Calculated properties

With r2SCAN, we obtain for Y2Rh3PdIn2 [P3m1] an elastic constant (C11) of 189 GPa, an elastic constant (C12) of 98.5 GPa, an elastic constant (C13) of 91.2 GPa, an elastic constant (C33) of 152 GPa, an elastic constant (C44) of 35.3 GPa and an elastic constant (C14) of 1.4 GPa. Calculations on Mg2Pt4B [Cmmm] with r2SCAN (remark: elastically unstable) yield an elastic constant (C44) of 50.1 GPa, an elastic constant (C55) of -17.5 GPa and an elastic constant (C66) of 76.3 GPa. With r2SCAN, we obtain for Ca2NiC2 [C2/c] an elastic constant (C44) of 7.8 GPa, an elastic constant (C55) of 94.1 GPa, an elastic constant (C66) of 30.1 GPa, an elastic constant (C15) of 77.1 GPa, an elastic constant (C25) of -14.0 GPa and an elastic constant (C35) of 27.3 GPa. Calculations on Ca2Pt [Fm-3m] with r2SCAN yield an elastic constant (C11) of 102 GPa, an elastic constant (C12) of 19.9 GPa and an elastic constant (C44) of 11.4 GPa.